| formula | symmetry | case | method | energy of formation [eV/atom] | experiment |
|---|---|---|---|---|---|
| Y0.1In0.9TaO4 | P2/c, #13 | random alloy | r2SCAN | -2.72 | - |
| AgCuFe2Se4 | I-4, #82 | - | HSE06 | -0.42 | - |
| VWFe4 | F-43m | - | PET-OMat-S (machine-learned potential) | -0.02 | - |
| LaNp2O6 | P-1, #2 | - | r2SCAN+U | -3.60 | - |
| FeO8RbTc2 | P-3m1, #164 | - | r2SCAN+U | -1.73 | - |
| ClNa4O12V3Zn3 | P-43n, #218 | - | r2SCAN | -2.24 | - |
| Br8Fe2KMn | P1, #1 | - | r2SCAN+U+rVV10 | -1.02 | - |
| YGaMoO6 | P-6c2 | - | r2SCAN | -2.56 | - |
| Pd3CuSn2 | P4/mmm | - | MACE-MPA-0 (machine-learned potential) | -0.33 | - |
| wurtzite zinc sulfide | - | - | PBE+D3 | -0.82 | ZnS (sphalerite, F-43m): formation enthalpy = -202.9 kJ/mol (298 K) |
| PbCdSSe | P63mc | - | BEEF-vdW | -0.52 | - |
| vulcanite copper monotelluride | Pmmn, #59 | - | r2SCAN0 | -0.16 | formation enthalpy = -6 kcal/mol (298 K) |
| La2PdZn4Si3 | P-4m2 | - | r2SCAN | -0.56 | - |
| As2BaInTl | C2/m, #12 | - | r2SCAN+rVV10 | -0.67 | - |
| CuPtRhZr | Pmmm, #47 | - | r2SCAN | -0.80 | - |
| CsBaNpBr6 | P-31c | - | r2SCAN+U | -2.15 | - |
| Sc3AgAl3Ge2 | P-62m | - | r2SCAN | -0.60 | - |
| CaLaSe2 | P4/mmm, #123 | - | r2SCAN+rVV10 | -2.26 | - |
| Mo3W | R-3m, #166 | - | r2SCAN | 0.00 | - |
| MoNi4V | Pmmm, #47 | 1/1 SL | r2SCAN | -0.13 | - |
| Ge2O7Ti2 | C2/m, #12 | - | PBEsol | -2.20 | - |
| NiPtRhZn | I-4m2, #119 | - | r2SCAN | -0.29 | - |
| NiSe3Ta | Ama2, #40 | - | r2SCAN+rVV10 | -0.64 | - |
| rock-salt BaO | Fm-3m | - | HSE06 | -2.56 | formation enthalpy = -133.5 kcal/mol (298 K) |
| Cr2FeV | F-43m, #216 | - | r2SCAN | 0.06 | - |
| C2Ge2Mo3Ti | P3m1, #156 | - | HSE06 | -0.33 | - |
| Co3NiSi8 | Pm-3m, #221 | - | r2SCAN | -0.42 | - |
| Pd9TaZr2 | P4/mmm, #123 | - | r2SCAN | -0.64 | - |
| KNa2Sc3Se6 | Cm, #8 | - | LDA | -1.64 | - |
| BiInS3 | Cmc21, #36 | - | rev-vdW-DF2 | -0.54 | - |
| C12H14CoLiN10O2 | C2/c, #15 | - | r2SCAN+rVV10 | -0.17 | - |
| CoMn2Sn3 | Cmmm, #65 | - | PET-OMat-S (machine-learned potential) | -0.05 | - |